Computed values

formula; space group; method; ρ [g/cm³]; density of states at the Fermi level [per eV per atom]
Th2Ru3Ir3B4; Imm2; BEEF-vdW; 13.83; 0.35